Computed values

Compound	Method	Remark	Result
PbBi₂Te₄/PtO₂ heterobilayer	r2SCAN+rVV10	-	interfacial binding energy (Eb) 15.0 meV Å⁻²; d_interlayer 3.09 angstrom; potential step due to the interface dipole -0.332 eV
PtSe₂/BiTeCl heterobilayer	r2SCAN+rVV10	unreliable, as it has next to no gap	interfacial binding energy (Eb) 11.01 meV Å⁻²; d_interlayer 3.35 angstrom